First-principles data

Formula	Symmetry	Theory	C_abs/V of a small sphere in water (400–700 nm) [μm²/μm³]	C_abs/V of a small sphere in water (700–1350 nm) [μm²/μm³]
Y2PdPt4Al3	P-4m2	r2SCAN	21	5.5
V2Mn3Ga3	Immm	r2SCAN	10	3.8
ZrPd8Ga2	C2/m	r2SCAN	14	5.2
NaAg5Cl8	I-4	r²SCAN+rVV10	5.8	21
CaPd6Sb4	P-6m2	r2SCAN	23	5.9
NbV2Ga	P4/mmm	r2SCAN	9.3	3.2
Zr4C3As	P6_3/mmc	r2SCAN	14	6.6
Sr2In7Ga	P-4m2	r2SCAN	10	4.7
Mg2Pd3Sn2	R3m	r2SCAN	32	4.0
AuCu3-type YTl3	Pm-3m	r2SCAN	16	2.9
Ti4PdZn5	P4/mmm	r2SCAN	17	4.5
NbRh5	Cmmm	r2SCAN	7.5	2.5
CoIn3	P4_2/mnm	r2SCAN	6.3	3.7
CaPd6As4	P-6m2	r2SCAN	21	6.1
ZrNi6Si4	P-6m2	r2SCAN	13	5.7
FeNiAl2	P4/mmm	r2SCAN	21	5.8
Ti10Si3Sb3	P-62m	r2SCAN	17	4.8
Cu5Sn	Cmmm	r2SCAN	23	1.9
LaMg4Ir2	P42/mnm	r2SCAN	16	4.6
CuAuTe	C2/m	r²SCAN+rVV10	13	5.9
YHf2NiCu2Al3	Amm2	r2SCAN	15	6.0
Y2RhPt3Si4	P-4m2	r2SCAN	18	7.5
Rh4IrGa5	P4/mmm	r2SCAN	15	7.4
Ag2InSn	P4/mmm	r2SCAN	12	2.1